First-principles data

crystal, symmetry, theory, formation energy [eV/atom]
Mg3ZnO4, P4/mmm, r²SCAN, -2.62